Computed values

## samarium holmium chloride SmHoCl₃ (space group C2/m, No. 12)
r2SCAN+rVV10 results
m_e* along b: 0.94 m₀
electron mass 5° off the c-axis: 1.5 m₀
CB effective mass m_e* at 5° from the a* direction: 11 m₀